Within r2SCAN, Ni3Zn2Ge (space group P-3m1) is found to have a L* value of 72, a CIELAB red-green coordinate a* of 2, a yellowness (b*) of 5 and a chroma in the CIE L*a*b* colour space of 5.
Within r2SCAN, Sc2InN (space group R-3m) is found to have a L* value of 74, a CIELAB red-green coordinate a* of 0.00, a yellowness (b*) of 4 and a chroma in the CIE L*a*b* colour space of 4.